Compound  Space group  Method  Result
orthorhombic InYTe2  #38  DFT-r2SCAN  unit cell volume 232.8 Å³; number of atoms in the cell 8; volume per atom 29.10 Å³
WO2  R3m  vdW-DF-cx  volume of the unit cell (hexagonal axes) 102.5 Å³; number of atoms in the cell 9
cubic NbHf3N  #221  MS0  volume of the conventional unit cell 86.09 Å³; number of atoms in the cell 5
orthorhombic PbSrBr3Cl  #25  r²SCAN+rVV10  unit cell volume (Z = 1) 190.7 Å³